| Crystal | Space group | Functional | Long-wave birefringence by independent particles | Long-wave refractive index by independent particles |
|---|---|---|---|---|
| ZnBaPF | P4/nmm | r²SCAN+rVV10 with independent particles and HSE06's gap, at long wavelengths | 0.240 | 2.57 |